DFT-r2SCAN predicts that monoclinic Pd₈GeSb₂ (C2/m) has an unscreened plasma frequency of 4.43 eV, a vF,rms of 5.82 ×10⁵ m/s, a ρ·λ of 15.7 ×10⁻¹⁶ Ω m², an ωp,min of 3.45 eV, a maximum plasma frequency of 4.95 eV and a product of resistivity and electron mean free path along the most favourable axis of 13.8 ×10⁻¹⁶ Ω m².
DFT-r2SCAN predicts that YFe3Co2 (P6/mmm) has an unscreened plasma frequency of 4.47 eV, a vF,rms of 4.53 ×10⁵ m/s, a ρ·λ of 13.3 ×10⁻¹⁶ Ω m², an ωp,min of 4.24 eV, a maximum plasma frequency of 4.90 eV and a product of resistivity and electron mean free path along the most favourable axis of 11.1 ×10⁻¹⁶ Ω m².
DFT-r2SCAN predicts that trigonal Sr₂Pd₆Ge (strontium palladium germanide) (P-3m1) has an unscreened plasma frequency of 4.22 eV, a vF,rms of 6.74 ×10⁵ m/s, a ρ·λ of 19.7 ×10⁻¹⁶ Ω m², an ωp,min of 3.41 eV, a maximum plasma frequency of 5.50 eV and a product of resistivity and electron mean free path along the most favourable axis of 13.1 ×10⁻¹⁶ Ω m².
DFT-r2SCAN predicts that tetragonal Ta₄Nb₄Pt intermetallic (I4/mmm) has an unscreened plasma frequency of 4.96 eV, a vF,rms of 4.63 ×10⁵ m/s, a ρ·λ of 10.4 ×10⁻¹⁶ Ω m², an ωp,min of 4.49 eV, a maximum plasma frequency of 5.80 eV and a product of resistivity and electron mean free path along the most favourable axis of 7.72 ×10⁻¹⁶ Ω m².
DFT-r2SCAN gives tetragonal V₅Mo₂Rh intermetallic (I4/mmm) an unscreened plasma frequency of 4.97 eV, a vF,rms of 4.93 ×10⁵ m/s, a ρ·λ of 10.5 ×10⁻¹⁶ Ω m², an ωp,min of 4.94 eV, a maximum plasma frequency of 4.98 eV and a product of resistivity and electron mean free path along the most favourable axis of 10.4 ×10⁻¹⁶ Ω m².
DFT-r2SCAN gives orthorhombic Ti₄MnPt₅ intermetallic (Pmmm) an unscreened plasma frequency of 4.64 eV, a vF,rms of 4.58 ×10⁵ m/s, a ρ·λ of 11.4 ×10⁻¹⁶ Ω m², an ωp,min of 2.95 eV, a maximum plasma frequency of 5.91 eV and a product of resistivity and electron mean free path along the most favourable axis of 7.44 ×10⁻¹⁶ Ω m².
DFT-r2SCAN predicts that Y4Rh7Ge6 (Im-3m) has an unscreened plasma frequency of 2.83 eV, a vF,rms of 3.13 ×10⁵ m/s and a ρ·λ of 20.8 ×10⁻¹⁶ Ω m².
DFT-r2SCAN gives orthorhombic MgAu₂ intermetallic (Cmcm) an unscreened plasma frequency of 6.94 eV, a vF,rms of 11.3 ×10⁵ m/s, a ρ·λ of 12.0 ×10⁻¹⁶ Ω m², an ωp,min of 6.53 eV, a maximum plasma frequency of 7.34 eV and a product of resistivity and electron mean free path along the most favourable axis of 11.1 ×10⁻¹⁶ Ω m².
DFT-r2SCAN predicts that orthorhombic HfVAl intermetallic (Imma) has an unscreened plasma frequency of 2.28 eV, a vF,rms of 2.09 ×10⁵ m/s, a ρ·λ of 21.9 ×10⁻¹⁶ Ω m², an ωp,min of 1.67 eV, a maximum plasma frequency of 2.58 eV and a product of resistivity and electron mean free path along the most favourable axis of 16.5 ×10⁻¹⁶ Ω m².
DFT-r2SCAN predicts that orthorhombic SrY₅Zn₆ intermetallic (Cmmm) has an unscreened plasma frequency of 3.40 eV, a vF,rms of 3.73 ×10⁵ m/s, a ρ·λ of 16.9 ×10⁻¹⁶ Ω m², an ωp,min of 2.90 eV, a maximum plasma frequency of 3.67 eV and a product of resistivity and electron mean free path along the most favourable axis of 14.5 ×10⁻¹⁶ Ω m².
DFT-r2SCAN gives monoclinic TaCoPd intermetallic (C2/m) an unscreened plasma frequency of 2.31 eV, a vF,rms of 3.14 ×10⁵ m/s, a ρ·λ of 32.0 ×10⁻¹⁶ Ω m², an ωp,min of 2.19 eV, a maximum plasma frequency of 2.42 eV and a product of resistivity and electron mean free path along the most favourable axis of 30.8 ×10⁻¹⁶ Ω m².
DFT-r2SCAN predicts that Sr2Rh3PtGa4 (P-4m2) has an unscreened plasma frequency of 3.77 eV, a vF,rms of 5.22 ×10⁵ m/s, a ρ·λ of 18.9 ×10⁻¹⁶ Ω m², an ωp,min of 2.83 eV, a maximum plasma frequency of 4.17 eV and a product of resistivity and electron mean free path along the most favourable axis of 15.6 ×10⁻¹⁶ Ω m².
DFT-r2SCAN predicts that Y2PdCu (P21/m) has an unscreened plasma frequency of 3.75 eV, a vF,rms of 4.71 ×10⁵ m/s, a ρ·λ of 17.6 ×10⁻¹⁶ Ω m², an ωp,min of 2.98 eV, a maximum plasma frequency of 4.25 eV and a product of resistivity and electron mean free path along the most favourable axis of 14.1 ×10⁻¹⁶ Ω m².
DFT-r2SCAN predicts that monoclinic NbMn₂Pd₈ intermetallic (C2/m) has an unscreened plasma frequency of 2.12 eV, a vF,rms of 2.27 ×10⁵ m/s, a ρ·λ of 29.0 ×10⁻¹⁶ Ω m², an ωp,min of 1.97 eV, a maximum plasma frequency of 2.30 eV and a product of resistivity and electron mean free path along the most favourable axis of 24.2 ×10⁻¹⁶ Ω m².
DFT-r2SCAN gives tetragonal LaPt₇Sb₂P₂ (I4/mmm) an unscreened plasma frequency of 3.91 eV, a vF,rms of 5.89 ×10⁵ m/s, a ρ·λ of 20.6 ×10⁻¹⁶ Ω m², an ωp,min of 3.39 eV, a maximum plasma frequency of 4.14 eV and a product of resistivity and electron mean free path along the most favourable axis of 18.2 ×10⁻¹⁶ Ω m².
DFT-r2SCAN gives orthorhombic Zr₆Co₅Ni intermetallic (Immm) an unscreened plasma frequency of 3.79 eV, a vF,rms of 3.85 ×10⁵ m/s, a ρ·λ of 14.4 ×10⁻¹⁶ Ω m², an ωp,min of 3.49 eV, a maximum plasma frequency of 4.02 eV and a product of resistivity and electron mean free path along the most favourable axis of 12.6 ×10⁻¹⁶ Ω m².
r2SCAN+rVV10 gives hexagonal Ca₆IrSb₂ (calcium iridium antimonide) (P-62m) an unscreened plasma frequency of 1.35 eV, a vF,rms of 2.12 ×10⁵ m/s, a ρ·λ of 64.0 ×10⁻¹⁶ Ω m², an ωp,min of 0.92 eV, a maximum plasma frequency of 1.94 eV and a product of resistivity and electron mean free path along the most favourable axis of 36.0 ×10⁻¹⁶ Ω m².
DFT-r2SCAN gives hexagonal La₂Pd₃Al intermetallic (P6₃/mmc) an unscreened plasma frequency of 2.80 eV, a vF,rms of 2.51 ×10⁵ m/s, a ρ·λ of 18.3 ×10⁻¹⁶ Ω m², an ωp,min of 2.31 eV, a maximum plasma frequency of 3.58 eV and a product of resistivity and electron mean free path along the most favourable axis of 12.6 ×10⁻¹⁶ Ω m².
DFT-r2SCAN gives rhombohedral Mg₃Pd₄Cu intermetallic (R-3m) an unscreened plasma frequency of 5.75 eV, a vF,rms of 6.68 ×10⁵ m/s, a ρ·λ of 11.4 ×10⁻¹⁶ Ω m², an ωp,min of 5.74 eV, a maximum plasma frequency of 5.76 eV and a product of resistivity and electron mean free path along the most favourable axis of 11.3 ×10⁻¹⁶ Ω m².
DFT-r2SCAN gives orthorhombic Zr₅Ru₆Ga intermetallic (Immm) an unscreened plasma frequency of 3.64 eV, a vF,rms of 6.36 ×10⁵ m/s, a ρ·λ of 24.7 ×10⁻¹⁶ Ω m², an ωp,min of 3.39 eV, a maximum plasma frequency of 3.90 eV and a product of resistivity and electron mean free path along the most favourable axis of 21.5 ×10⁻¹⁶ Ω m².
DFT-r2SCAN predicts that tetragonal La₂Pt₄CuP₃ (lanthanum platinum copper phosphide) (P-4m2) has an unscreened plasma frequency of 3.55 eV, a vF,rms of 4.47 ×10⁵ m/s, a ρ·λ of 18.7 ×10⁻¹⁶ Ω m², an ωp,min of 1.98 eV, a maximum plasma frequency of 4.11 eV and a product of resistivity and electron mean free path along the most favourable axis of 14.1 ×10⁻¹⁶ Ω m².
DFT-r2SCAN predicts that tetragonal Mg₂NiAu intermetallic (P4/mmm) has an unscreened plasma frequency of 6.87 eV, a vF,rms of 8.24 ×10⁵ m/s, a ρ·λ of 8.82 ×10⁻¹⁶ Ω m², an ωp,min of 6.80 eV, a maximum plasma frequency of 6.91 eV and a product of resistivity and electron mean free path along the most favourable axis of 8.47 ×10⁻¹⁶ Ω m².
r2SCAN+rVV10 gives monoclinic InTe₅ (indium telluride) (Cm) an unscreened plasma frequency of 4.88 eV, a vF,rms of 6.86 ×10⁵ m/s, a ρ·λ of 14.8 ×10⁻¹⁶ Ω m², an ωp,min of 3.93 eV, a maximum plasma frequency of 5.72 eV and a product of resistivity and electron mean free path along the most favourable axis of 11.2 ×10⁻¹⁶ Ω m².
r2SCAN+U gives rhombohedral Ba₄LaMn₃O₁₂ (barium lanthanum manganese oxide) (R-3m) an unscreened plasma frequency of 0.74 eV, a vF,rms of 0.78 ×10⁵ m/s, a ρ·λ of 79.3 ×10⁻¹⁶ Ω m², an ωp,min of 0.57 eV, a maximum plasma frequency of 0.81 eV and a product of resistivity and electron mean free path along the most favourable axis of 67.9 ×10⁻¹⁶ Ω m².